First-principles data

Compound, Space group, Theory, Result
Ba₇Ta₂Nb₄O₂₁, R3̄m, DFT-HSE06, computed spin-resolved band gap (one channel) 4.25 eV
NaSr3NbO6, R-3c, DFT-r2SCAN, atomic volume 15 Å³ per atom